First-principles data

Task: estimate the PBEsol result for hexagonal CaRe$_9$Ru$_{50}$ in P-62m, hexagonal.
Answer: volume of the conventional unit cell 816.6 Å³ and number of formula units Z 1

Task: estimate the PBE0 result for rhombohedral Mg$_8$Sc$_{15}$NbO$_{32}$ in R-3m, rhombohedral.
Answer: unit-cell volume (hexagonal axes, 168 atoms) 2004 Å³ and volume per atom 11.93 Å³

Q: What does PET-OMAD-S+D3(BJ) (machine-learned potential) give for rhombohedral HfSiC$_2$ in R3m, rhombohedral?
A: The volume of the conventional unit cell (hexagonal axes) is 153.4 Å³ and the number of formula units Z is 3.

Q: What does PET-OMat-S (machine-learned potential) give for monoclinic TiPdSi$_2$ in P2$_1$/m, monoclinic?
A: The cell volume is 121.2 Å³ and the number of formula units Z is 2.

Task: estimate the r2SCAN result for monoclinic PtRuSiS$_3$ in P2$_1$, monoclinic.
Answer: cell volume V 187.9 Å³, number of atoms in the cell 12 and volume per atom 15.66 Å³

Task: estimate the r2SCAN result for orthorhombic K$_2$Au$_2$Se$_3$S in Amm2, orthorhombic.
Answer: volume of the conventional unit cell 434.5 Å³ and number of formula units Z 2

Q: What does PBEsol give for Sr2ZnSbAs in Cmc21?
A: The volume of the conventional unit cell is 580.4 Å³ and the number of formula units Z is 4.

Q: What does r2SCAN give for monoclinic Sc$_2$MgPd$_2$Zn$_2$ in C2/m, monoclinic?
A: The unit cell volume (14 atoms) is 243.9 Å³.

Task: estimate the WC result for alpha-cristobalite GeO$_2$.
Answer: unit cell volume (12 atoms) 180.3 Å³

Task: estimate the rev-vdW-DF2 result for TiMoSe3Te in P3m1.
Answer: unit cell volume 137.9 Å³ and number of formula units Z 1

Task: estimate the r2SCAN result for orthorhombic RuIrCo$_2$Zn$_{12}$ in Fmm2, orthorhombic.
Answer: volume of the conventional unit cell 834.6 Å³ and number of atoms in the cell 64

Task: estimate the PBEsol result for monoclinic Sc$_2$PSe in C2/m, monoclinic.
Answer: cell volume V (Z = 2) 150.2 Å³